Simulation summary

We ran DFT-r2SCAN on La2Pd2Pt [Immm] and found that its (ρλ)_max (worst transport axis) is 22.3 ×10⁻¹⁶ Ω m².
We ran DFT-r2SCAN on Ti3PdZn4 [P4/mmm] and found that its (ρλ)_max (worst transport axis) is 219 ×10⁻¹⁶ Ω m².